Computed values

PET-MAD-S 1.6+D3(BJ) (machine-learned potential) predicts that monoclinic Y2O3 (space group C2/m, #12) has a volume of the unit cell of 409.3 Å³, a number of atoms in the cell of 30 and a volume per atom of 13.64 Å³.
DFT-PBEsol predicts that O3-CoNaO2 (space group R-3m, #166) has a volume of the unit cell (hexagonal axes) of 112.0 Å³ and a number of formula units Z of 3.
PET-OMAD-S (machine-learned potential) gives tetragonal Sc2Ga5InN8 (space group P-42m, #111) a volume of the unit cell of 200.8 Å³ and a number of formula units Z of 1.
PBE+D3(BJ) gives hexagonal GaAuSeTe (space group P-6m2, #187) a volume of the unit cell (Z = 2) of 222.3 Å³.